Computed values

tungsten oxytetrachloride (I4); r2SCAN+rVV10; ΔHf: -1.44 eV/atom; vs experiment: formation enthalpy -1.159 eV/atom (tetragonal, 298 K)
SnPb₃Ge₂Si₂ (C2); vdW-DF-C09 (remark: doubtful: it includes the strain energy of another functional's geometry); ΔHf: 0.28 eV/atom